Computed values

Cu3Au-type Mn3Sb, Sb-121 Mossbauer data
functional: r2SCAN
Sb Mössbauer isomer shift with respect to InSb: 2.01 mm/s
nuclear quadrupole coupling constant of antimony: -2.01 mm/s
Vzz(Sb): 4.57 ×10²¹ V/m²
quadrupole asymmetry parameter for antimony: 0.00

Hf6ZnSb2 (space group P-62m), 121Sb Mössbauer spectrum
functional: r2SCAN
Sb Mössbauer isomer shift with respect to InSb: 2.43 mm/s
nuclear quadrupole coupling constant of antimony: -1.01 mm/s
Vzz(Sb): 2.30 ×10²¹ V/m²
quadrupole asymmetry parameter for antimony: 0.00

NaBaSbSe3 (space group P2_1/c, monoclinic), Sb-121 Mossbauer data
functional: r²SCAN+rVV10
Sb Mössbauer isomer shift with respect to InSb: -3.14 mm/s
nuclear quadrupole coupling constant of antimony: 9.76 mm/s
Vzz(Sb): -22.3 ×10²¹ V/m²
quadrupole asymmetry parameter for antimony: 0.21

TlHg3Sb2Br3 (space group Pbcm), 121Sb Mössbauer spectrum
functional: r²SCAN+rVV10
Sb Mössbauer isomer shift with respect to InSb: 0.23 mm/s
nuclear quadrupole coupling constant of antimony: -6.16 mm/s
Vzz(Sb): 14.1 ×10²¹ V/m²
quadrupole asymmetry parameter for antimony: 0.28

Ba2Pt4Ga3Sb (space group P-4m2, tetragonal), Sb-121 Mossbauer data
functional: r2SCAN
Sb Mössbauer isomer shift with respect to InSb: 0.96 mm/s
nuclear quadrupole coupling constant of antimony: 5.19 mm/s
Vzz(Sb): -11.8 ×10²¹ V/m²
quadrupole asymmetry parameter for antimony: 0.00

La4InSbN (space group Cmcm, orthorhombic), Sb-121 Mossbauer data
functional: r²SCAN+rVV10
Sb Mössbauer isomer shift with respect to InSb: 1.42 mm/s
nuclear quadrupole coupling constant of antimony: 3.21 mm/s
Vzz(Sb): -7.31 ×10²¹ V/m²
quadrupole asymmetry parameter for antimony: 0.46

Sc5Si2Sb2 (space group Cmce, orthorhombic), Sb-121 Mossbauer data
functional: r2SCAN
Sb Mössbauer isomer shift with respect to InSb: 1.30 mm/s
nuclear quadrupole coupling constant of antimony: 1.33 mm/s
Vzz(Sb): -3.03 ×10²¹ V/m²
quadrupole asymmetry parameter for antimony: 0.75

Pd3BiSb2 (space group Cmcm, orthorhombic), Sb-121 Mossbauer data
functional: r2SCAN
Sb Mössbauer isomer shift with respect to InSb: -0.60 mm/s
nuclear quadrupole coupling constant of antimony: -1.39 mm/s
Vzz(Sb): 3.17 ×10²¹ V/m²
quadrupole asymmetry parameter for antimony: 0.36

La4SbPSe2 (space group P2/m), 121Sb Mössbauer spectrum
functional: r²SCAN+rVV10
Sb Mössbauer isomer shift with respect to InSb: 1.15 mm/s
nuclear quadrupole coupling constant of antimony: -0.65 mm/s
Vzz(Sb): 1.48 ×10²¹ V/m²
quadrupole asymmetry parameter for antimony: 0.36

CrSbO5 (space group C2/c), 121Sb Mössbauer spectrum
functional: r2SCAN
Sb Mössbauer isomer shift with respect to InSb: 7.76 mm/s
nuclear quadrupole coupling constant of antimony: 5.96 mm/s
Vzz(Sb): -13.6 ×10²¹ V/m²
quadrupole asymmetry parameter for antimony: 0.39

LaPtSb (space group P63/mmc), 121Sb Mössbauer spectrum
functional: r²SCAN+rVV10
Sb Mössbauer isomer shift with respect to InSb: 2.13 mm/s
nuclear quadrupole coupling constant of antimony: 6.36 mm/s
Vzz(Sb): -14.5 ×10²¹ V/m²
quadrupole asymmetry parameter for antimony: 0.00

Ba2Au3Sb (space group Fmmm, orthorhombic), Sb-121 Mossbauer data
functional: r2SCAN
Sb Mössbauer isomer shift with respect to InSb: 0.37 mm/s
nuclear quadrupole coupling constant of antimony: 9.63 mm/s
Vzz(Sb): -22.0 ×10²¹ V/m²
quadrupole asymmetry parameter for antimony: 0.03

Zr6RuSb2 (space group P-62m), 121Sb Mössbauer spectrum
functional: r2SCAN
Sb Mössbauer isomer shift with respect to InSb: 2.11 mm/s
nuclear quadrupole coupling constant of antimony: -0.15 mm/s
Vzz(Sb): 0.35 ×10²¹ V/m²
quadrupole asymmetry parameter for antimony: 0.00

CsSb(PO4)2 (space group P-3), 121Sb Mössbauer spectrum
functional: r2SCAN
Sb Mössbauer isomer shift with respect to InSb: 9.44 mm/s
nuclear quadrupole coupling constant of antimony: 0.12 mm/s
Vzz(Sb): -0.28 ×10²¹ V/m²
quadrupole asymmetry parameter for antimony: 0.00

YPt6Sb (space group P4/mmm, tetragonal), Sb-121 Mossbauer data
functional: r2SCAN
Sb Mössbauer isomer shift with respect to InSb: 0.66 mm/s
nuclear quadrupole coupling constant of antimony: -0.12 mm/s
Vzz(Sb): 0.28 ×10²¹ V/m²
quadrupole asymmetry parameter for antimony: 0.00

Fe2SbBr8 (space group C2/m, monoclinic), Sb-121 Mossbauer data
functional: r²SCAN+rVV10
Sb Mössbauer isomer shift with respect to InSb: -8.78 mm/s
nuclear quadrupole coupling constant of antimony: 1.85 mm/s
Vzz(Sb): -4.22 ×10²¹ V/m²
quadrupole asymmetry parameter for antimony: 0.68

PbSbO(PO4) (space group P-1, triclinic), Sb-121 Mossbauer data
functional: r2SCAN
Sb Mössbauer isomer shift with respect to InSb: -6.11 mm/s
nuclear quadrupole coupling constant of antimony: 19.44 mm/s
Vzz(Sb): -44.3 ×10²¹ V/m²
quadrupole asymmetry parameter for antimony: 0.27

BaSb2O6 (space group P-31m, trigonal), Sb-121 Mossbauer data
functional: r2SCAN
Sb Mössbauer isomer shift with respect to InSb: 7.91 mm/s
nuclear quadrupole coupling constant of antimony: -1.39 mm/s
Vzz(Sb): 3.18 ×10²¹ V/m²
quadrupole asymmetry parameter for antimony: 0.00

Y3Sc2Sb3 (space group P63/mcm), 121Sb Mössbauer spectrum
functional: r²SCAN+rVV10
Sb Mössbauer isomer shift with respect to InSb: 1.66 mm/s
nuclear quadrupole coupling constant of antimony: 3.06 mm/s
Vzz(Sb): -6.97 ×10²¹ V/m²
quadrupole asymmetry parameter for antimony: 0.93

SrLaCu2Sb2 (space group P-3m1, trigonal), Sb-121 Mossbauer data
functional: r²SCAN+rVV10
Sb Mössbauer isomer shift with respect to InSb: 2.05 mm/s
nuclear quadrupole coupling constant of antimony: 2.56 mm/s
Vzz(Sb): -5.84 ×10²¹ V/m²
quadrupole asymmetry parameter for antimony: 0.00

cubic double perovskite Sr2GaSbO6, Sb-121 Mossbauer data
functional: r2SCAN
Sb Mössbauer isomer shift with respect to InSb: 8.92 mm/s
nuclear quadrupole coupling constant of antimony: 0.00 mm/s

CaYb2SbBr3 (space group P4/mmm, tetragonal), Sb-121 Mossbauer data
functional: r²SCAN+rVV10
Sb Mössbauer isomer shift with respect to InSb: 1.87 mm/s
nuclear quadrupole coupling constant of antimony: 0.00 mm/s
Vzz(Sb): -0.005 ×10²¹ V/m²
quadrupole asymmetry parameter for antimony: 0.00

Zn2NiSbO6 (space group P2_1/m, monoclinic), Sb-121 Mossbauer data
functional: r2SCAN
Sb Mössbauer isomer shift with respect to InSb: 7.62 mm/s
nuclear quadrupole coupling constant of antimony: -6.90 mm/s
Vzz(Sb): 15.7 ×10²¹ V/m²
quadrupole asymmetry parameter for antimony: 0.55

MgIrSb (space group Pnma), 121Sb Mössbauer spectrum
functional: r2SCAN
Sb Mössbauer isomer shift with respect to InSb: 2.01 mm/s
nuclear quadrupole coupling constant of antimony: -5.28 mm/s
Vzz(Sb): 12.0 ×10²¹ V/m²
quadrupole asymmetry parameter for antimony: 0.61